Formula & Symmetry & Method & Remark & Result \\
\hline
rhombohedral Ni$_{2}$Te$_{3}$ & R$\bar{3}$c & r2SCAN & - & magnetic moment 0.00 μB per formula unit \\
orthorhombic V$_{4}$Tl$_{3}$O$_{8}$ & Pmmn & r2SCAN & another spin order may be lower & total magnetic moment 6.0 μB per formula unit \\
Ba4InO & Cmcm & r2SCAN+rVV10 & the magnetic order is undecided & net moment 1.04 μB/formula unit \\
monoclinic KCrO$_{2}$F & P2$_{1}$/m & r2SCAN & another spin order may be lower & magnetic moment 2.0 μB/formula unit \\
hexagonal dipalladium silicide & P$\bar{6}$2m & RPBE & - & total spin moment 0.00 μB/formula unit \\
BTe & P63/mmc & r2SCAN+rVV10 & - & total spin moment per formula unit 0.00 μB \\
cubic silicon(IV) fluoride & I$\bar{4}$3m & r2SCAN+rVV10 & - & net magnetic moment 0.00 μB per formula unit \\
CoRh3As4 & Pm & r2SCAN & - & total spin moment 1.18 μB per formula unit \\
monoclinic SrV$_{2}$MoO$_{8}$ & C2/m & PBEsol+U & another spin order may be lower & magnetic moment 2.00 μB/formula unit \\
HoMn2Si2 & I4/mmm & HSE06 & other calculations of this phase find no net moment & total spin moment per formula unit 8.90 μB \\
trigonal cadmium hydroxide chloride & P3m1 & r2SCAN+rVV10 & - & magnetic moment 0.00 μB per formula unit \\
rhombohedral NbSeBr & R3m & r2SCAN & the magnetic order is undecided & total magnetic moment per formula unit 0.50 μB \\